First-principles data

| Formula | Symmetry | Functional | Result |
|---|---|---|---|
| NaAlSe$_2$ | I4/mcm | r²SCAN | volume of the conventional unit cell (Z = 4) 369.8 Å³ |
| IrPt$_3$Al$_4$ | Pm | PET-OMat-S (machine-learned potential) | volume of the conventional unit cell (Z = 1) 123.9 Å³; volume per atom 15.48 Å³ |